{"formula": "cubic K2LiAlF6", "xc": "r2SCAN meta-GGA", "centre of the most intense infrared absorption band [cm-1]": 572, "I_IR of the strongest band [km/mol]": 975, "total infrared absorption intensity [km/mol]": 2613, "ω_LO,max [cm-1]": 653}
{"formula": "Ca4ZnFe3Si8O24", "sg": "P2", "xc": "r2SCANh", "energy gap at the r²SCANh level [eV]": 2.65}
{"formula": "ScWN3", "sg": "R3c", "xc": "G0W0 with spin-orbit coupling", "calculated band gap [eV]": 2.18}
{"formula": "Ti4CO5", "sg": "C2/m", "xc": "r2SCAN+U", "theoretical density [g/cm^3]": 4.30}